Simulation summary

tetragonal TiVAl2 intermetallic (I4/mmm) by GGA-PBEsol => volume of the conventional unit cell 118.3 Å³, number of atoms in the cell 8, volume per atom 14.79 Å³
TlIn2S4 (Fd-3m) by r²SCAN => volume of the conventional unit cell 1416 Å³, number of atoms in the cell 56, volume per atom 25.28 Å³
Li2OsNbO6 (R-3) by r²SCAN => volume of the conventional unit cell (hexagonal axes, 60 atoms) 655.8 Å³
FeO (P4/nmm) by r2SCAN+rVV10 => cell volume V 38.04 Å³, number of formula units Z 2